At the r2SCAN meta-GGA level, Ti₄FeCoS₈ (P1̄, #2) shows a field gradient Vzz (Co) of 2.31 ×10²¹ V/m², a field gradient's asymmetry (Co) of 0.80, a quadrupole coupling size (Co) of 23.4 MHz, a highest NQR line (Co) of 4.68 MHz, a field gradient Vzz (Fe) of 11.4 ×10²¹ V/m² and a field gradient's asymmetry (Fe) of 0.56. At the r2SCAN meta-GGA level, ordered Zr₀.₅Ti₀.₅Pd₃ (P4/mmm, #123) shows a field gradient Vzz (Zr) of 0.10 ×10²¹ V/m², a field gradient's asymmetry (Zr) of 0.00, a quadrupole coupling size (Zr) of 0.446 MHz, a highest NQR line (Zr) of 0.134 MHz, a field gradient Vzz (Ti) of 0.93 ×10²¹ V/m² and a field gradient's asymmetry (Ti) of 0.00. According to r2SCAN meta-GGA, BiAg₂Sc (P4/mmm, #123) has a field gradient Vzz (Sc) of 0.56 ×10²¹ V/m², a field gradient's asymmetry (Sc) of 0.00, a quadrupole coupling size (Sc) of 2.96 MHz, a highest NQR line (Sc) of 0.634 MHz, a field gradient Vzz (Ag) of -4.92 ×10²¹ V/m² and a field gradient's asymmetry (Ag) of 0.00. According to r2SCAN meta-GGA, VBiCaO₅ (P1̄, #2) has a field gradient Vzz (Ca) of -1.29 ×10²¹ V/m², a field gradient's asymmetry (Ca) of 0.94, a quadrupole coupling size (Ca) of 1.27 MHz, a highest NQR line (Ca) of 0.246 MHz, a field gradient Vzz (Bi) of -71.7 ×10²¹ V/m² and a field gradient's asymmetry (Bi) of 0.38.